Simulation summary

When CdBe4Te5 (I-4m2) is calculated with r²SCAN+rVV10, harmonic, at constant volume, the harmonic vibrational heat capacity at 298 K calculated with r2SCAN is 215 J/(mol K).
When YIn(PO4)2 (I-4m2) is calculated with r²SCAN, harmonic, at constant volume, the harmonic vibrational heat capacity at 298 K calculated with r2SCAN is 198 J/(mol K).